- magnesium beryllium selenide (MgBeSe<sub>2</sub>) in I-42d: r²SCAN+rVV10 conventional cell volume (Z = 4) 338.2 Å³
- lanthanum platinum germanide (LaPtGe) in I4<sub>1</sub>md: PET-OMat-S (machine-learned potential) conventional cell volume (12 atoms) 281.2 Å³
- sodium chromium tin sulfide (Na<sub>3</sub>Cr<sub>3</sub>SnS<sub>8</sub>) in R-3m: r2SCAN meta-GGA cell volume (hexagonal axes) 875.7 Å³, number of atoms in the cell 45
- CdSiF<sub>6</sub> in R-3: r2SCAN meta-GGA cell volume (hexagonal axes, Z = 3) 295.0 Å³
- Ni-Co-Al compound NiCoAl in F-43m: MEAM (force field) conventional cell volume (Z = 4) 170.0 Å³, volume per atom 14.17 Å³
- Pt3Cu3Ga2 in Pmmm: HSE06 hybrid DFT unit cell volume 109.9 Å³, number of formula units Z 1
- potassium lithium titanium selenide (K<sub>2</sub>Li<sub>2</sub>TiSe<sub>4</sub>) in C222: SevenNet-0 (machine-learned potential) unit cell volume (18 atoms) 506.6 Å³
- potassium lanthanum iron chloride (KLaFeCl<sub>6</sub>) in P312: DFT (PBEsol) cell volume V 269.4 Å³, number of atoms in the cell 9
- CaAlSiBO<sub>6</sub> in C2: r2SCAN meta-GGA unit-cell volume (Z = 4) 376.0 Å³, volume per atom 9.400 Å³
- CaGe<sub>4</sub>O<sub>9</sub> in C2: MACE-MPA-0 (machine-learned potential) cell volume V (Z = 2) 352.4 Å³, volume per atom 12.59 Å³
- Zr-Pd-Ga-Bi compound Zr<sub>2</sub>Pd<sub>2</sub>GaBi in P-4m2: r2SCAN meta-GGA cell volume 126.2 Å³, number of atoms in the cell 6, volume per atom 21.03 Å³
- InSb2 in P-3m1: r2SCAN meta-GGA volume of the conventional unit cell 86.75 Å³, number of atoms in the cell 3
- molybdenum chromium germanide (MoCr<sub>2</sub>Ge<sub>6</sub>) in C222: DFT (PBE) unit cell volume 261.4 Å³, number of atoms in the cell 18, volume per atom 14.52 Å³
- manganese tungsten oxide (Mn<sub>2</sub>WO<sub>6</sub>) in P321: r²SCAN+U volume of the conventional unit cell (27 atoms) 291.6 Å³, volume per atom 10.80 Å³
- Sc-Hf-Zr compound ScHf<sub>3</sub>Zr in Cm: DFT (PBEsol) conventional cell volume (Z = 2) 218.4 Å³, volume per atom 21.84 Å³
- magnesium zirconium titanium oxide (Mg<sub>2</sub>ZrTiO<sub>6</sub>) in R3: DFT (PBEsol) unit cell volume (hexagonal axes) 323.8 Å³, number of atoms in the cell 30
- tetragonal tungsten(VI) oxide in P4/ncc: DFT (PBEsol) conventional cell volume 217.7 Å³, number of formula units Z 4
- rock-salt sodium iodide: RPBE cell volume V (Z = 4) 299.6 Å³
- strontium selenate in I4<sub>1</sub>/a: HSE06 hybrid DFT unit cell volume 337.9 Å³, number of formula units Z 4
- Ru-Rh compound Ru<sub>4</sub>Rh<sub>5</sub> in R-3m: r2SCAN meta-GGA unit cell volume (hexagonal axes, 27 atoms) 368.0 Å³
- In2Ga2N2AsSb in C2: DFT (PBEsol) cell volume V (Z = 2) 311.4 Å³
- scandium platinum germanide (ScPt<sub>2</sub>Ge) in Cmcm: MACE-MPA-0 (machine-learned potential) volume of the conventional unit cell (Z = 4) 271.3 Å³
- Hg3ZnTe4 in I-42m: r²SCAN+rVV10 unit cell volume 526.6 Å³, number of atoms in the cell 16
- TiCu9 in C2/m: r2SCAN meta-GGA unit cell volume 238.4 Å³, number of formula units Z 2, volume per atom 11.92 Å³
- cadmium germanium arsenide in Amm2: PET-OMAD-S (machine-learned potential) cell volume 819.1 Å³, number of atoms in the cell 32
- Ag<sub>2</sub>ZnGeTe<sub>4</sub> in I-42m: PET-OMat-S (machine-learned potential) volume of the conventional unit cell (Z = 2) 505.6 Å³
- indium gallium arsenide (InGaAs<sub>2</sub>) in P3m1: AM05 unit cell volume 102.4 Å³, number of formula units Z 1
- RbCaRu<sub>4</sub>SiAs<sub>3</sub> in I4/mmm: r2SCAN meta-GGA volume of the unit cell 808.4 Å³, number of formula units Z 4
- Y-Ni-Sn compound Y<sub>2</sub>Ni<sub>2</sub>Sn in P4/mbm: r2SCAN meta-GGA unit-cell volume (10 atoms) 197.8 Å³
- K<sub>2</sub>TeBrCl<sub>5</sub> in I4mm: PET-OMat-S (machine-learned potential) volume of the unit cell 593.4 Å³, number of formula units Z 2, volume per atom 32.97 Å³
- Pt4Au in I4/m: MACE-MPA-0 (machine-learned potential) cell volume V 160.9 Å³, number of formula units Z 2
- Zr-Pd-Ni-Al compound ZrPdNiAl in F-43m: DFT (PBEsol) unit cell volume (Z = 4) 242.6 Å³